When TaB2(10-12)/Y3TaO7(110) is calculated with r2SCAN+rVV10 with HSE06 band edges (remark: this method failed a lab check: a barrier's change between two metals on one substrate), the ΦBn is 1.42 eV and the ΦBp is 3.64 eV.